Calculated properties

GeO2 [Pa-3]; LDA; unit cell volume 104.1 Å³; number of formula units Z 4